Within r²SCAN, the (0001) surface of Cu3Si (P63/mmc) (remark: on (0001), C next to Cu, O to Cu and Si) is found to have an energy of dissociatively adsorbed CO2 with adjacent fragments, using the r²SCAN functional of -0.06 eV.